Computed values

Task: estimate the DFT (PBEsol) result for CoPd4Y5 (P4/mmm, No. 123) (remark: another spin order may be lower).
Answer: net magnetic moment per f.u. 0.67 μ_B

Task: estimate the DFT (r2SCAN) result for rocksaline MgMoN2.
Answer: net magnetic moment per f.u. 0.00 μ_B

Q: What does DFT (r2SCAN) give for MoNi6Pd (P4/mmm, No. 123)?
A: The net magnetic moment per f.u. is 0.00 μ_B.

Q: What does DFT (r2SCAN) give for CoOsZr2 (R-3m, No. 166) (remark: not the ground state)?
A: The net magnetic moment per f.u. is 0.00 μ_B.

Task: estimate the DFT (PBEsol) result for CdCo2O4Zn (Cm, No. 8) (remark: not the ground state).
Answer: net magnetic moment per f.u. 6.06 μ_B

Task: estimate the mBEEF result for Li2MnSe4Si (I-4, No. 82).
Answer: net magnetic moment per f.u. 0.00 μ_B

Q: What does DFT (r2SCAN) give for Ga3InO6 (Pbca, No. 61)?
A: The net magnetic moment per f.u. is 0.00 μ_B.

Q: What does DFT (r2SCAN) give for Ba2NbO4 (P4/mmm, No. 123)?
A: The net magnetic moment per f.u. is 0.00 μ_B.

Task: estimate the r2SCANh result for Ag23CdO32P7Pb (P1, No. 1).
Answer: net magnetic moment per f.u. 0.00 μ_B

Task: estimate the r2SCAN+rVV10 result for GaSnO(BO3) (Pbcn).
Answer: net magnetic moment per f.u. 0.00 μ_B

Task: estimate the DFT (r2SCAN) result for B2CIr2Y (I4/mmm, No. 139).
Answer: net magnetic moment per f.u. 0.00 μ_B

Task: estimate the hybrid DFT (HSE06) result for GaInS2Si2 (P21/m, No. 11).
Answer: net magnetic moment per f.u. 0.00 μ_B

Q: What does HSEsol give for MnSb4Se8 (R-3m, No. 166) (remark: another spin order may be lower)?
A: The net magnetic moment per f.u. is 4.20 μ_B.

Q: What does hybrid DFT (HSE06) give for As2BaMnO8 (C2/m, No. 12) (remark: not the ground state)?
A: The net magnetic moment per f.u. is 3.0 μ_B.

Q: What does r2SCAN+rVV10 give for MnC6O2N6H8 (C2/m, No. 12)?
A: The net magnetic moment per f.u. is 0.00 μ_B.

Task: estimate the r2SCAN+U result for oxovanadium(V) phosphate (P4/nmm, No. 129).
Answer: net magnetic moment per f.u. 0.00 μ_B

Task: estimate the DFT (r2SCAN) result for Ge2Mg2O6 (C2, No. 5).
Answer: net magnetic moment per f.u. 0.00 μ_B

Task: estimate the DFT (r2SCAN) result for polar orthorhombic zirconium(IV) oxide.
Answer: net magnetic moment per f.u. 0.00 μ_B

Q: What does DFT (r2SCAN) give for AuNi2 (P6/mmm, No. 191) (remark: the magnetic order is undecided)?
A: The net magnetic moment per f.u. is 0.00 μ_B.

Task: estimate the r2SCAN+rVV10 result for SbSe6Si2Tl (P-1, No. 2).
Answer: net magnetic moment per f.u. 0.00 μ_B

Q: What does r2SCAN+rVV10 give for AsI2Th2 (R-3m, No. 166)?
A: The net magnetic moment per f.u. is 0.00 μ_B.

Task: estimate the DFT (r2SCAN) result for AlLu (Pm-3m, No. 221).
Answer: net magnetic moment per f.u. 0.00 μ_B

Q: What does r2SCAN+rVV10 give for GdS (Fm-3m)?
A: The net magnetic moment per f.u. is 0.00 μ_B.

Task: estimate the r2SCAN+U result for La8Ni3CoO16 (C2/m) (remark: the magnetic order is undecided).
Answer: net magnetic moment per f.u. 1.00 μ_B